Simulation summary

| Formula | Space group | Method | Result |
|---|---|---|---|
| tetragonal Fe-Ir compound FeIr3 | I4/mmm, No. 139 | DFT-r2SCAN | cell volume (Z = 2) 110.3 Å³ |
| tetragonal Hf-Cu compound HfCu | P4/nmm, No. 129 | r2SCAN+D4 | cell volume (4 atoms) 66.28 Å³ |
| tetragonal Ti-Pt-Al compound Ti2PtAl | P4/mmm, No. 123 | DFT-PBEsol | cell volume 62.21 Å³; number of formula units Z 1; volume per atom 15.55 Å³ |
| Cs2ReCl6 | Fm-3m | MACE-MPA-0 (machine-learned potential) | cell volume 1208 Å³; number of atoms in the cell 36 |
| AgCd2AlTe4 | I-42m | TM | cell volume 513.5 Å³; number of formula units Z 2 |
| monoclinic mercury tungsten oxide (Hg2WO4) | C2/c, No. 15 | DFT-HSE06 | cell volume (Z = 4) 485.8 Å³; volume per atom 17.35 Å³ |
| PbGe3Se3Te | P4/mmm | DFT-PBEsol | cell volume (Z = 1) 197.2 Å³ |
| HfGe2Si3N8 | Pm | DFT-PBEsol | cell volume (Z = 1) 169.0 Å³; volume per atom 12.07 Å³ |
| cubic cesium vanadium nitride (CsVN2) | Fd-3m, No. 227 | DFT-r2SCAN | cell volume 575.4 Å³; number of atoms in the cell 32 |
| DyScSe3 | Pnma | r2SCANh | cell volume 482.4 Å³; number of formula units Z 4 |
| hexagonal niobium gold carbide (Nb2AuC) | P63/mmc, No. 194 | DFT (LDA) | cell volume 114.4 Å³; number of formula units Z 2 |
| rhombohedral Zr3TeS2 | R32, No. 155 | DFT-r2SCAN | cell volume (hexagonal axes) 363.3 Å³; number of formula units Z 3 |